Computed values

## MgFeGeO$_4$ in Imma
r²SCAN+U results
mass-specific isochoric heat capacity at 298 K: 0.596 kJ/(kg K)

## FeTiO3 in P1
r²SCAN+U results
mass-specific isochoric heat capacity at 298 K: 0.628 kJ/(kg K)

## Sr3Te2S in I4/mmm
r²SCAN+rVV10 results
mass-specific isochoric heat capacity at 298 K: 0.264 kJ/(kg K)

## Sr$_3$DyRhO$_6$ in R$\bar{3}$c
DFT (r2SCAN) results
mass-specific isochoric heat capacity at 298 K: 0.365 kJ/(kg K)

## MgHgTe2 in I-42d
r²SCAN+rVV10 results
mass-specific isochoric heat capacity at 298 K: 0.199 kJ/(kg K)

## Cs$_2$S$_2$O$_3$·H$_2$O in C2/m
DFT (r2SCAN) results
mass-specific isochoric heat capacity at 298 K: 0.437 kJ/(kg K)

## PbTaF$_7$ in P2$_1$/m
DFT (r2SCAN) results
mass-specific isochoric heat capacity at 298 K: 0.361 kJ/(kg K)

## Gd$_4$Si$_3$S$_{12}$ in R3c
DFT (r2SCAN) results
mass-specific isochoric heat capacity at 298 K: 0.376 kJ/(kg K)

## RbMg(CO$_3$)F in P$\bar{6}$2m
DFT (r2SCAN) results
mass-specific isochoric heat capacity at 298 K: 0.652 kJ/(kg K)

## chromium(II) oxide in Cccm
r²SCAN+U results
mass-specific isochoric heat capacity at 298 K: 0.563 kJ/(kg K)

## Rb3Mn2Br2Cl5 in I4/mmm
r²SCAN+U+rVV10 results
mass-specific isochoric heat capacity at 298 K: 0.411 kJ/(kg K)

## SrLaNiRuO$_6$ in Pc
r²SCAN+U results
mass-specific isochoric heat capacity at 298 K: 0.416 kJ/(kg K)

## SrCaCu$_2$F$_8$ in I$\bar{4}$
DFT (r2SCAN) results
mass-specific isochoric heat capacity at 298 K: 0.640 kJ/(kg K)